First-principles data

With r2SCAN, we obtain for Pd3MnSr2Ge4 (space group No. 115) a mean Bader effective charge QB of Sr of 1.40 e, a mean Bader effective charge QB of Mn of 0.56 e, a mean Bader effective charge QB of Pd of -0.76 e and a mean Bader effective charge QB of Ge of -0.27 e.

Calculations on GaIn3Ag (space group No. 64) with r2SCAN yield a mean Bader effective charge QB of Ag of -0.39 e, a mean Bader effective charge QB of In of 0.19 e and a mean Bader effective charge QB of Ga of -0.17 e.